{"compound": "Zr2BaF10", "space_group": "C2/m", "method": "PBE0", "magnetic moment [μB/atom]": 0.00}